crystal, symmetry, case, functional, result
MnO6Pd3, Cmmm, -, r²SCAN+U, maximum local magnetic moment 4.20 μB; saturation magnetic polarisation Js 0.00 T; E(lowest non-FM order) − E(FM) -30 meV per magnetic atom
HfRu6Ta5, Cmmm, -, r2SCAN meta-GGA, lightness (L*) 76; a* coordinate in CIELAB color space 1; colour coordinate b* -4; chroma C* 4
C7H5MnNO5, P2_1/c, -, r²SCAN+rVV10, main component Vzz of the EFG tensor at N -7.46 ×10²¹ V/m²; ηQ(N) 0.17; abs(CQ) for N 3.69 MHz; highest N NQR frequency 2.92 MHz; main component Vzz of the EFG tensor at Mn -2.10 ×10²¹ V/m²; ηQ(Mn) 0.41
Li5Hg4Pb, P4/mmm, -, r2SCAN meta-GGA, interband contribution to ε2 at 0.5 eV 81; interband contribution to ε2 at 0.75 eV 58; interband contribution to ε2 at 1 eV 35; interband contribution to ε2 at 1.25 eV 21; interband contribution to ε2 at 1.5 eV 15; interband contribution to ε2 at 2 eV 12
C2Ta2Zr, R3m, -, r2SCAN meta-GGA, atomic volume 14 A^3/atom
Ca2Li3S6Ta, C2/m, -, r²SCAN shifted to the HSE06 gap, calculated onset energy in excess of the band gap Eg 0.35 eV; direct optical absorption onset E_onset at 10 μm⁻¹ 2.82 eV; optical absorption coefficient for vertical transitions at a wavelength of 589 nm 0.00 per μm; theoretical maximum power conversion efficiency of a 0.5 μm thick solar cell from direct absorption 8.9 %
In2S8Zn5, I-4m2, -, DFT-LDA, net magnetic moment μ 0.0 μ_B/atom
TaHfMo4, P-3m1, on the lattice of TaNbMo4, DFT (PBEsol), N(E) within ~0.2 eV of EF 0.667 states/eV per atom; intraband plasma frequency ωp (isotropic average) 7.017 eV; unscreened plasma energy in the basal plane 6.999 eV; Drude plasma energy ħω_p along the c axis 7.051 eV; directionally averaged resistivity–mean free path product 7.460 10⁻¹⁶ Ω m²; ρ0λ within the basal plane 7.505 10⁻¹⁶ Ω m²